First-principles data

1. Mg2AlIn3O8 (R-3m): MACE-MPA-0 (machine-learned potential) unit cell volume (hexagonal axes, 42 atoms) 517.5 Å³
2. cesium hydroxide (No. 36): SCAN conventional cell volume 218.4 Å³, number of atoms in the cell 12
3. ordered SnSe0.5Te0.5 (No. 166): r2SCAN conventional cell volume (hexagonal axes, 12 atoms) 354.5 Å³
4. ZnCdHg2SeTe3 (No. 25): N12 cell volume V 253.8 Å³, number of formula units Z 1